DFT results

Compound	Space group	Theory	Electrons per atom (filled shells, Hf 5d)	Band centre from the Fermi level (filled shells, Hf 5d) [eV]	Electrons per atom (filled shells, Ru 4d)	Band centre from the Fermi level (filled shells, Ru 4d) [eV]	Electrons per atom (filled shells, Ga 4s)	Band centre from the Fermi level (filled shells, Ga 4s) [eV]
hexagonal HfRuGa	P-62m, hexagonal	DFT (r2SCAN)	3.0	-2.54	7.3	-2.49	1.1	-7.36